With DFT (r2SCAN), we obtain for Ag6Mg5Sc (space group Immm) a width of hyperbolic range of 0.00 eV and a mean interband ε2 from 800 to 2500 nm of 50.
Calculations on RuLiNa2F6 (space group P21/c) with r2SCAN shifted to the HSE06 gap yield an onset of direct absorption at 1 per μm of 2.79 eV, a theoretical onset above band gap of 0.06 eV, an onset of direct absorption at 10 per μm of 6.92 eV, a direct absorption at 589 nm of 0.00 per μm and an efficiency of an ideal solar cell 0.5 μm thick by direct absorption of 1.6 %.